Calculations on SiBAs [Imm2, #44] with r2SCAN yield a unit cell volume (12 atoms) of 187.8 Å³ and a volume per atom of 15.65 Å³.

Calculations on In2GaP3 [I-4m2, #119] with PBE yield a unit cell volume (Z = 2) of 294.9 Å³ and a volume per atom of 24.57 Å³.

Calculations on RbAuS2 [Cmcm, #63] with PBEsol yield a unit cell volume of 538.2 Å³ and a number of formula units Z of 4.

With r2SCAN+D4, we obtain for Lu2YC [Immm, #71] a unit cell volume (Z = 2) of 189.5 Å³.

Calculations on GdCu6O8Cl [Fm-3m] with r2SCAN yield a unit cell volume of 782.1 Å³, a number of atoms in the cell of 64 and a volume per atom of 12.22 Å³.

Calculations on Sr2AuBiO6 [C2/m, #12] with MACE-MPA-0+D3(BJ) (machine-learned potential) yield a unit cell volume (Z = 2) of 305.6 Å³.

Calculations on HfSi3C2Ge2 [P-4m2, #115] with r2SCAN yield a unit cell volume of 121.0 Å³ and a number of atoms in the cell of 8.

With r2SCAN, we obtain for Ba2TiO4 [I4/mmm, #139] a unit cell volume of 214.4 Å³, a number of atoms in the cell of 14 and a volume per atom of 15.32 Å³.